formula & symmetry & case & functional & Sb Mössbauer shift δ (w.r.t. InSb) [mm/s] & eQV_zz(Sb) [mm/s] & electric field gradient (EFG) V$_{zz}$ at antimony nuclei [×10²¹ V/m²] & asymmetry parameter η of the Sb EFG tensor \\
\hline
LaHfSb & I4/mmm & 121Sb Mössbauer parameters & r²SCAN+rVV10 & 1.82 & -0.97 & 2.21 & 0.00 \\
La$_2$Rh$_3$Sb$_2$ & I2$_1$3 & 121Sb Mössbauer parameters & DFT-r2SCAN & 0.60 & 8.86 & -20.2 & 0.00 \\
La$_2$CuSbS$_5$ & Cmc2$_1$ & 121Sb Mössbauer parameters & DFT-r2SCAN & -8.09 & -2.13 & 4.85 & 0.57 \\
RbAg$_2$SbS$_4$ & P3$_2$21 & 121Sb Mössbauer parameters & r²SCAN+rVV10 & 2.06 & -0.46 & 1.05 & 0.28 \\
AgRuSbO$_6$ & C2/c & 121Sb Mössbauer parameters & DFT-r2SCAN & 6.96 & -2.37 & 5.40 & 0.31 \\
La$_2$Pt$_6$SiSb & Pmmn & 121Sb Mössbauer parameters & DFT-r2SCAN & 1.99 & 5.62 & -12.8 & 0.75 \\
Ag$_6$Cu$_6$Sb$_4$SeS$_{12}$ & I$\bar{4}$3m & 121Sb Mössbauer parameters & DFT-r2SCAN & -3.40 & 9.89 & -22.6 & 0.00 \\
AuSbAs & P2$_1$3 & 121Sb Mössbauer parameters & DFT-r2SCAN & -2.29 & 0.70 & -1.59 & 0.00 \\
Ba$_2$IrSbN & P4/mmm & 121Sb Mössbauer parameters & r²SCAN+rVV10 & -0.08 & -18.69 & 42.6 & 0.00 \\
Sc$_6$SbSe$_2$S$_3$ & C2/m & 121Sb Mössbauer parameters & DFT-r2SCAN & 1.50 & -1.50 & 3.43 & 0.20 \\
V$_5$Sb(PO$_4$)$_6$ & P1 & 121Sb Mössbauer parameters & DFT-r2SCAN & -10.17 & -1.47 & 3.35 & 0.85 \\
Ge$_3$SbSe$_6$ & P2$_1$/m & 121Sb Mössbauer parameters & r²SCAN+rVV10 & -5.35 & 6.05 & -13.8 & 0.40 \\
ScSbSe$_3$ & P2$_1$/m & 121Sb Mössbauer parameters & r²SCAN+rVV10 & -6.56 & 3.75 & -8.56 & 0.04 \\
Sr$_4$SnSbO & Cmcm & 121Sb Mössbauer parameters & r²SCAN+rVV10 & 1.44 & 0.70 & 1.60 & 1 \\